Simulation summary

Calculations on BaSr2Sn3O9 in P4/mmm with DFT (PBEsol) yield a cell volume V of 204.4 Å³ and a number of formula units Z of 1.
Calculations on KMnFeAs2 in P42/mmc with r2SCAN meta-GGA yield a cell volume (Z = 4) of 455.2 Å³.
Calculations on monoclinic ordered Cs0.5Rb0.5O in No. 15 with SevenNet-l3i5 (machine-learned potential) yield a unit-cell volume of 397.9 Å³, a number of atoms in the cell of 16 and a volume per atom of 24.87 Å³.
Calculations on Ca2NF in R-3m with PET-OMAD-S (machine-learned potential) yield a unit-cell volume (hexagonal axes) of 179.8 Å³ and a number of formula units Z of 3.
Calculations on tetragonal Al2InLi3Te6 in No. 82 with PET-MAD-S 1.6 (machine-learned potential) yield a volume of the conventional unit cell of 1491 Å³, a number of atoms in the cell of 48 and a volume per atom of 31.07 Å³.
Calculations on tetragonal TaHfN2 in No. 123 with r2SCAN meta-GGA yield a unit cell volume of 44.22 Å³ and a number of formula units Z of 1.
With PET-OMAD-S+D3(BJ) (machine-learned potential), we obtain for monoclinic Al4GaInN6 in No. 8 a cell volume (Z = 2) of 268.3 Å³.
Calculations on monoclinic Ni3Pt3Co2 in No. 6 with DFT (PBEsol) yield a cell volume (8 atoms) of 98.65 Å³ and a volume per atom of 12.33 Å³.
Calculations on cubic niobium(III) nitride with optB88-vdW yield a cell volume V of 87.78 Å³ and a number of formula units Z of 4.
Calculations on BaMgAg2V2O8 in P-3 with HSE06 hybrid DFT yield a volume of the conventional unit cell (14 atoms) of 191.6 Å³ and a volume per atom of 13.68 Å³.
Calculations on orthorhombic IrTbSi in No. 62 with r2SCAN meta-GGA yield a unit-cell volume (12 atoms) of 215.5 Å³ and a volume per atom of 17.96 Å³.
With DFT (PBEsol), we obtain for zinc metasilicate ilmenite a unit cell volume (hexagonal axes) of 270.2 Å³ and a number of atoms in the cell of 30.
With r2SCAN meta-GGA, we obtain for cubic Nb3YC3 in No. 221 a volume of the unit cell (Z = 1) of 96.74 Å³.
Calculations on tetragonal In3PAs2 in No. 119 with DFT (PBEsol) yield a unit-cell volume (Z = 2) of 326.8 Å³.
Calculations on hexagonal Al3CoMg2 in No. 194 with EAM (force field) yield a volume of the conventional unit cell (12 atoms) of 208.6 Å³.
With DFT-LDA, we obtain for trigonal GaInSb2 in No. 156 a cell volume V of 124.2 Å³ and a number of formula units Z of 1.
Calculations on hexagonal GaInHf4N2 in No. 187 with r2SCAN+D3(BJ) yield a unit cell volume of 126.9 Å³ and a number of formula units Z of 1.
Calculations on Ca2NbWO6 in P21/c with r2SCAN+U yield a unit cell volume of 244.8 Å³ and a number of formula units Z of 2.
Calculations on rhombohedral AuSr2P in No. 166 with PET-MAD-S 1.6 (machine-learned potential) yield a unit-cell volume (hexagonal axes, 12 atoms) of 378.5 Å³ and a volume per atom of 31.54 Å³.
With r2SCAN meta-GGA, we obtain for Y5Se7 in C2/m a volume of the unit cell of 624.7 Å³, a number of formula units Z of 2 and a volume per atom of 26.03 Å³.
Calculations on tetragonal ScCd2LiTe4 in No. 121 with DFT (PBEsol) yield a cell volume V (Z = 2) of 533.4 Å³.
With r2SCAN meta-GGA, we obtain for triclinic V2TiHfO8 in No. 1 a unit cell volume of 125.9 Å³, a number of formula units Z of 1 and a volume per atom of 10.49 Å³.
With r2SCAN meta-GGA, we obtain for rhombohedral Ga7P5Sb2 in No. 160 a conventional cell volume (hexagonal axes, 42 atoms) of 946.4 Å³ and a volume per atom of 22.53 Å³.
With HSE06 hybrid DFT, we obtain for triclinic Ba2CN2BrI in No. 1 a volume of the unit cell of 207.1 Å³ and a number of atoms in the cell of 7.